PET-MAD-S 1.6 (machine-learned potential) predicts that In4TeS3 [P21] has an aggregate shear-wave velocity VS of 1.817 km/s and a θD from the mean sound velocity of 199.5 K.
DFT (PBEsol) gives Sn2Ge3Si3 [Cmm2] an aggregate shear-wave velocity VS of 3.028 km/s and a θD from the mean sound velocity of 344.9 K.
DFT (PBEsol) predicts that Y2Cu2Sn2Se5S [P1] has an aggregate shear-wave velocity VS of 1.980 km/s and a θD from the mean sound velocity of 232.3 K.
DFT (PBEsol) predicts that Cs2MgSi [Cmcm] has an aggregate shear-wave velocity VS of 1.325 km/s and a θD from the mean sound velocity of 128.8 K.
GFN1-xTB (tight binding) predicts that SnSi5C2 [Amm2] (remark: doubtful: it relaxed to a cell whose proportions differ from the given one's by over 8%) has an aggregate shear-wave velocity VS of 4.117 km/s and a θD from the mean sound velocity of 544.0 K.
MACE-MPA-0 (machine-learned potential) predicts that Sr2IrRuFe2Ge4 [C222] has an aggregate shear-wave velocity VS of 2.300 km/s and a θD from the mean sound velocity of 284.1 K.
PET-MAD-S 1.6 (machine-learned potential) predicts that Ca2La2Ir3RuSn4 [Fmm2] has an aggregate shear-wave velocity VS of 1.932 km/s and a θD from the mean sound velocity of 221.7 K.
EAM (force field) predicts that Co4Ni3Pt3Cu2 [I4/mmm] has an aggregate shear-wave velocity VS of 2.081 km/s and a θD from the mean sound velocity of 306.9 K.
DFT (PBEsol) predicts that SnGeSi2O8 [P2/m] has an aggregate shear-wave velocity VS of 5.098 km/s and a θD from the mean sound velocity of 802.8 K.
PET-OMat-S (machine-learned potential) predicts that TiV3Mn4 [C2/m] has an aggregate shear-wave velocity VS of 3.658 km/s and a θD from the mean sound velocity of 528.7 K.
DFT (PBEsol) predicts that Al3AsSb2 [I-4m2] has an aggregate shear-wave velocity VS of 2.775 km/s and a θD from the mean sound velocity of 306.7 K.
PET-OMat-S (machine-learned potential) predicts that Zn9Al2Ga [P-1] has an aggregate shear-wave velocity VS of 1.675 km/s and a θD from the mean sound velocity of 223.7 K.